ZnMoN₂ (space group P6₃/mmc) by r²SCAN => lowest zone-center optical phonon frequency (negative if imaginary) 71.71 cm⁻¹
AgAlS2 (space group P-4m2) by r²SCAN+D3(BJ)-ATM => lowest zone-center optical phonon frequency (negative if imaginary) 63.80 cm⁻¹, average ε_∞ 5.285, zero-frequency electronic refractive index (directional average) 2.299, signed birefringence (n_ε − n_ω) 0.137; vs experiment: AgAlS2 (chalcopyrite, I-42d): refractive index 2.3
PdInNiSn₂ (space group P3m1), constrained to the PdAuNiSn₂ lattice by r²SCAN => lowest zone-center optical phonon frequency (negative if imaginary) 75.35 cm⁻¹
In2AlPSb2 (space group Cm), at 2 GPa by GGA-PBEsol => lowest zone-center optical phonon frequency (negative if imaginary) 42.15 cm⁻¹
MnGaSi (space group I4/mmm) by GGA-PBEsol => lowest zone-center optical phonon frequency (negative if imaginary) 83.02 cm⁻¹
Ge2BiSbTe5 (space group Cm) by r²SCAN => lowest zone-center optical phonon frequency (negative if imaginary) -63.64 cm⁻¹
ordered Zr₀.₅Ti₀.₅CuSi₂ (space group P4mm) by PET-OMAD-S (machine-learned potential) => lowest zone-center optical phonon frequency (negative if imaginary) 137.9 cm⁻¹
Ti₃ZnC (space group P6₃/mmc) by PET-OMat-S (machine-learned potential) => lowest zone-center optical phonon frequency (negative if imaginary) 108.6 cm⁻¹
ordered TiPtSn₀.₇₅Si₀.₂₅ (space group Amm2) by GGA-PBEsol => lowest zone-center optical phonon frequency (negative if imaginary) 79.26 cm⁻¹
KInO₂ (space group P6₃/mmc), under biaxial strain of +2% in the (112̄0) plane by N12 => lowest zone-center optical phonon frequency (negative if imaginary) 34.57 cm⁻¹, average ε_∞ 3.720, zero-frequency electronic refractive index (directional average) 1.929
GaAl3N3As (space group P3m1), -2.4% biaxial strain in the (0001) plane by N12 => lowest zone-center optical phonon frequency (negative if imaginary) 48.28 cm⁻¹
NbNi₂Si₂ (space group I4/mmm) by N12 => lowest zone-center optical phonon frequency (negative if imaginary) 167.9 cm⁻¹
ordered PbHgS₁.₅Se₀.₅ (space group R3̄m) by GGA-PBEsol => lowest zone-center optical phonon frequency (negative if imaginary) -57.27 cm⁻¹
CdZn₂STe₂ (space group I4̄m2), +3% strain along the [001] axis, no transverse cell relaxation by Stillinger-Weber (force field) => lowest zone-center optical phonon frequency (negative if imaginary) 69.81 cm⁻¹
B2 TiRu (space group Pm3̄m), ε_[111] = -4.5%, uniaxial by HSE => lowest zone-center optical phonon frequency (negative if imaginary) 228.7 cm⁻¹
W6Mo (space group C2/m) by PET-OMAD-S (machine-learned potential) => lowest zone-center optical phonon frequency (negative if imaginary) 91.70 cm⁻¹